DFT results

Formula; Space group; System; Functional; Calculated HOMO-LUMO gap [eV]
Sn5Ge7Si4; P3m1; Pb substituting for Sn (next to 3 Si and 1 Sn), 1 in 15; r²SCAN+rVV10; 0.000
trigonal MoSTe; P3m1; phosphorus on the sulfur site (site 1 of 3), 1 in 12; rVV10; 0.000
wurtzite MgTe; P63mc; Rh substituting for Mg, 1 in 18; PBEsol; 0.392
orthorhombic In5GaAs4Sb2; Pmm2; -; HSE06; 0.190